DFT results

RbNa2AuO2 (Pnnm) was studied in HSE06, where its minimum optical phonon frequency ω_min at the Γ point (imaginary modes negative) equals 40.11 cm^-1.